Calculated properties

Crystal & Symmetry & Method & Result \\
\hline
Hg6ZnS7 & I-4m2, No. 119 & MACE-MPA-0 (machine-learned potential) & volume of the unit cell (Z = 2) 728.9 Å³ \\
Ti2Pd2Cu2InAl & P-4m2, No. 115 & DFT-r2SCAN & unit-cell volume 119.7 Å³; number of formula units Z 1 \\
Mg2CdZnO4 & R3m, No. 160 & WC & cell volume V (hexagonal axes) 250.8 Å³; number of formula units Z 3 \\
B2 FeRh & - & DFT-r2SCAN & unit cell volume 26.80 Å³; number of atoms in the cell 2 \\
KLuIn2Br6 & R3, No. 146 & HISS+SOC & conventional cell volume (hexagonal axes, Z = 3) 1146 Å³ \\
8H-ZnS & P63mc, No. 186 & r2SCAN+D4 & conventional cell volume (Z = 8) 309.6 Å³ \\
Rb2CoMnCl6 & R-3m & r2SCAN+U & conventional cell volume (hexagonal axes) 745.5 Å³; number of atoms in the cell 30 \\
KSr2Cd2Sb3 & Pnma, No. 62 & r2SCAN+rVV10 & volume of the conventional unit cell (32 atoms) 1006 Å³ \\